Calculated properties

## FeB-type HfSi (space group #62)
DFT-r2SCAN results
highest phonon energy ħω_max: 52 meV

## LuCoC2 (space group #38)
DFT-r2SCAN results
highest phonon energy ħω_max: 170 meV